Computed values

r²SCAN+rVV10, harmonic, at constant volume predicts that In25Se24 [P-31m] has a harmonic heat capacity at 298 K by r2SCAN of 1176 J/(mol K).

r²SCAN, harmonic, at constant volume gives normal spinel magnesium orthotitanate (Mg2TiO4) a harmonic heat capacity at 298 K by r2SCAN of 126.0 J/(mol K). In the lab, it shows a heat capacity of 129 J/(mol K) (298 K).

r²SCAN, harmonic, at constant volume gives Sc2PtGe [P21/m] a harmonic heat capacity at 298 K by r2SCAN of 94.4 J/(mol K).

r²SCAN+rVV10, harmonic, at constant volume gives Cs2AuBr5 [I4mm, no. 107] a harmonic heat capacity at 298 K by r2SCAN of 195.2 J/(mol K).

r²SCAN, harmonic, at constant volume predicts that Pt3AuB [P-62m, no. 189] has a harmonic heat capacity at 298 K by r2SCAN of 113.5 J/(mol K).

r²SCAN, harmonic, at constant volume gives barium digermanide (BaGe2) [P4_332, no. 212] a harmonic heat capacity at 298 K by r2SCAN of 72.3 J/(mol K).

r²SCAN+rVV10, harmonic, at constant volume predicts that Sr4BiNTe [I4mm, no. 107] has a harmonic heat capacity at 298 K by r2SCAN of 165.9 J/(mol K).

r²SCAN, harmonic, at constant volume predicts that Li2ZrN2 [P-3m1] (element: N) has a harmonic heat capacity at 298 K by r2SCAN of 88.5 J/(mol K).

r²SCAN+rVV10, harmonic, at constant volume predicts that AgPtAsS2 [Cmc2_1, no. 36] has a harmonic heat capacity at 298 K by r2SCAN of 113.5 J/(mol K).

r²SCAN, harmonic, at constant volume gives erbium hafnate (Er2Hf2O7) [Fd-3m, no. 227] (element: Er, at: L) a harmonic heat capacity at 298 K by r2SCAN of 218 J/(mol K).

r²SCAN+rVV10, harmonic, at constant volume gives Na2Li2NbO4 [P2/c, no. 13] a harmonic heat capacity at 298 K by r2SCAN of 179.1 J/(mol K).

r²SCAN, harmonic, at constant volume gives Zn2AlO2N [Cc, no. 9] a harmonic heat capacity at 298 K by r2SCAN of 109.2 J/(mol K).

r²SCAN, harmonic, at constant volume gives Li7Sr3Mg3O3F13 [P4/nmm, no. 129] a harmonic heat capacity at 298 K by r2SCAN of 597 J/(mol K).

r²SCAN, harmonic, at constant volume predicts that Sr7In3O2 [Cmmm, no. 65] has a harmonic heat capacity at 298 K by r2SCAN of 288 J/(mol K).

r²SCAN, harmonic, at constant volume predicts that NaTl2BiF6 [C2/c] (element: F) has a harmonic heat capacity at 298 K by r2SCAN of 232 J/(mol K).

r²SCAN+rVV10, harmonic, at constant volume predicts that indium monoxide (InO) [I4/mmm, no. 139] has a harmonic heat capacity at 298 K by r2SCAN of 41.4 J/(mol K).

r²SCAN+rVV10, harmonic, at constant volume gives ZnCO3·5H2O [P-1, no. 2] a harmonic heat capacity at 298 K by r2SCAN of 238 J/(mol K).

r²SCAN, harmonic, at constant volume predicts that AcAlO3 [Pm-3m, no. 221] has a harmonic heat capacity at 298 K by r2SCAN of 95.5 J/(mol K).

r²SCAN+rVV10, harmonic, at constant volume gives Ba4Sb2Te [I-42d, no. 122] a harmonic heat capacity at 298 K by r2SCAN of 172.2 J/(mol K).

r²SCAN, harmonic, at constant volume gives Ba4InTaO8 [Cmmm, no. 65] a harmonic heat capacity at 298 K by r2SCAN of 298 J/(mol K).

r²SCAN, harmonic, at constant volume predicts that ZnHf2Zr3Ta2O16 [P1, no. 1] (element: Zn) has a harmonic heat capacity at 298 K by r2SCAN of 451 J/(mol K).

r²SCAN, harmonic, at constant volume gives Ti4ON [I4_1md, no. 109] a harmonic heat capacity at 298 K by r2SCAN of 118.2 J/(mol K).

r²SCAN, harmonic, at constant volume gives chalcopyrite BeGeAs2 a harmonic heat capacity at 298 K by r2SCAN of 84.8 J/(mol K).

r²SCAN, harmonic, at constant volume gives ScInN2 [Pna2_1, no. 33] a harmonic heat capacity at 298 K by r2SCAN of 76.0 J/(mol K).

r²SCAN, harmonic, at constant volume predicts that LuGaN2 [Pna2_1, no. 33] has a harmonic heat capacity at 298 K by r2SCAN of 76.0 J/(mol K).

r²SCAN, harmonic, at constant volume gives SrNiN [P4_2/mmc, no. 131] a harmonic heat capacity at 298 K by r2SCAN of 61.8 J/(mol K).

r²SCAN, harmonic, at constant volume gives Ni5Ta3O12 [R3c, no. 161] a harmonic heat capacity at 298 K by r2SCAN of 396 J/(mol K).

r²SCAN, harmonic, at constant volume gives Cs2Nd2(SeO3)(TeO3)I4 [Pm, no. 6] a harmonic heat capacity at 298 K by r2SCAN of 346 J/(mol K).

r²SCAN+rVV10, harmonic, at constant volume predicts that Sc2SbTe [R-3m, no. 166] (element: Te) has a harmonic heat capacity at 298 K by r2SCAN of 95.2 J/(mol K).

r²SCAN, harmonic, at constant volume gives LaPd4AuSi [P4/mmm, no. 123] a harmonic heat capacity at 298 K by r2SCAN of 167.3 J/(mol K).

r²SCAN+rVV10, harmonic, at constant volume gives KBa2SrPOTe [Imm2, no. 44] (element: Ba) a harmonic heat capacity at 298 K by r2SCAN of 166.6 J/(mol K).

r²SCAN, harmonic, at constant volume predicts that WRh2 [Pnma, no. 62] has a harmonic heat capacity at 298 K by r2SCAN of 70.2 J/(mol K).